Computed values

B2 CoGa [Pm3̄m] | MACE-MPA-0 (machine-learned potential) | volume of the unit cell: 23.93 Å³ | number of formula units Z: 1 | volume per atom: 11.97 Å³
WS₂O [P4/mmm] | r²SCAN | conventional cell volume: 83.22 Å³ | number of atoms in the cell: 4
Au3RhCl6 [R-3] | r²SCAN | unit cell volume (hexagonal axes, Z = 3): 708.9 Å³
Co₂LiSi [Fm3̄m] | GGA-PBEsol | volume of the conventional unit cell (16 atoms): 157.8 Å³
Ba₃OS₂ [P3̄m1] | GGA-PBEsol | volume of the unit cell: 165.2 Å³ | number of formula units Z: 1 | volume per atom: 27.54 Å³
PbPo [Fm3̄m] | GGA-PBEsol | volume of the conventional unit cell (Z = 4): 284.1 Å³
Si5C2Ge3 [I-4m2] | PET-OMAD-S (machine-learned potential) | volume of the conventional unit cell (20 atoms): 322.8 Å³ | volume per atom: 16.14 Å³
Ag₄CuAuV₂Te₈ [I4̄m2] | r²SCAN | unit cell volume (32 atoms): 993.8 Å³
BiTeF [P3m1] | rev-vdW-DF2 | unit cell volume: 75.00 Å³ | number of formula units Z: 1
K₃LuBrCl₅ [P1] | r2SCAN+D3(BJ)-ATM+SOC | unit cell volume: 317.1 Å³ | number of formula units Z: 1
CsRbSnI₆ [F4̄3m] | PET-OMat-S (machine-learned potential) | cell volume V (36 atoms): 1718 Å³ | volume per atom: 47.71 Å³
RbNaMg₂F₆ [R3] | GGA-PBEsol | conventional cell volume (hexagonal axes): 381.0 Å³ | number of formula units Z: 3
Rb₂TlPb₃F₉ [Amm2] | r²SCAN | volume of the conventional unit cell: 659.4 Å³ | number of formula units Z: 2
Mg₂SSe [F4̄3m] | LDA | unit cell volume: 1543 Å³ | number of formula units Z: 16
L12 PtCu₃ | r²SCAN | cell volume: 50.56 Å³ | number of formula units Z: 1
Pt₄Pd [R3̄m] | EAM (force field) | unit cell volume (hexagonal axes, 15 atoms): 224.1 Å³ | volume per atom: 14.94 Å³